Compound	Space group	Theory	Volume of the unit cell [Å³]	Number of atoms in the cell
tetragonal BeHg3Te4	I-42m	DFT-PBEsol	493.6	16